{"formula": "orthorhombic Pd₅Mg₅Sb", "sg": "Pmm2", "xc": "r²SCAN+rVV10", "crystallographic density Dx [g/cm^3]": 6.84, "E_hull (compound itself excluded from the hull) [meV/atom]": 64, "cohesive energy [eV per atom]": 3.72, "electronic DOS g(EF) [per eV per atom]": 0.36}